formula  symmetry  system  method  result
BaCoP2O7  P-1, #2  at 300 K  r2SCAN+U  median speed of heat-carrying phonons along the highest-κ direction 1.9 km/s; median lifetime of heat-carrying phonons along the direction of highest thermal conductivity 4.8 ps
Ba2OBr2  Ibam, #72  at 300 K  r2SCAN+rVV10  κ-weighted median phonon group velocity for transport along the least conductive direction 1.2 km/s; median phonon lifetime (heat-carrying modes, minimum-κ direction) 7.6 ps
Sr2ScAlS5  Cmc21  at 600 K  DFT (r2SCAN)  median speed of heat-carrying phonons along the highest-κ direction 1.6 km/s; median lifetime of heat-carrying phonons along the direction of highest thermal conductivity 2.0 ps
filled skutterudite ThFe4P12  -  at 600 K  DFT (r2SCAN)  median vg (heat carriers) 3.3 km/s; median phonon lifetime (heat-carrying modes) 5.1 ps
Ba2CaGa2As4  C2/m, #12  at 300 K  r2SCAN+rVV10  κ-weighted median phonon group velocity for transport along the least conductive direction 1.4 km/s; median phonon lifetime (heat-carrying modes, minimum-κ direction) 13 ps
AgSnTeO6  C2/c, #15  at 300 K  DFT (r2SCAN)  median speed of heat-carrying phonons along the highest-κ direction 2.1 km/s; median lifetime of heat-carrying phonons along the direction of highest thermal conductivity 14 ps
CaZnGeO4  Cmcm, #63  at 300 K  DFT (r2SCAN)  median speed of heat-carrying phonons along the highest-κ direction 3.2 km/s; median lifetime of heat-carrying phonons along the direction of highest thermal conductivity 8.0 ps
CaBiO2Cl  P21/m, #11  at 600 K  DFT (r2SCAN)  κ-weighted median phonon group velocity for transport along the least conductive direction 1.4 km/s; median phonon lifetime (heat-carrying modes, minimum-κ direction) 12 ps
K2Pd2USe4  C2/m, #12  at 300 K  r2SCAN+rVV10  κ-weighted median phonon group velocity for transport along the least conductive direction 1.2 km/s; median phonon lifetime (heat-carrying modes, minimum-κ direction) 18 ps
AlAsO4  Cmmm, #65  at 300 K  DFT (r2SCAN)  median speed of heat-carrying phonons along the highest-κ direction 4.6 km/s; median lifetime of heat-carrying phonons along the direction of highest thermal conductivity 8.5 ps
AuCN  P6mm, #183  at 300 K  r2SCAN+rVV10  median speed of heat-carrying phonons along the highest-κ direction 6.9 km/s; median lifetime of heat-carrying phonons along the direction of highest thermal conductivity 3.3 ps
NaBS2O8  P2/c  at 300 K  DFT (r2SCAN)  median speed of heat-carrying phonons along the highest-κ direction 2.3 km/s
ScPSe2S2  P-1, #2  at 600 K  r2SCAN+rVV10  κ-weighted median phonon group velocity for transport along the least conductive direction 1.2 km/s; median phonon lifetime (heat-carrying modes, minimum-κ direction) 11 ps
BiGa2Se4  P4/nnc, #126  at 300 K  r2SCAN+rVV10  median speed of heat-carrying phonons along the highest-κ direction 1.5 km/s; median lifetime of heat-carrying phonons along the direction of highest thermal conductivity 27 ps
AlOCl  Pca21, #29  at 300 K  r2SCAN+rVV10  median speed of heat-carrying phonons along the highest-κ direction 3.3 km/s; median lifetime of heat-carrying phonons along the direction of highest thermal conductivity 2.5 ps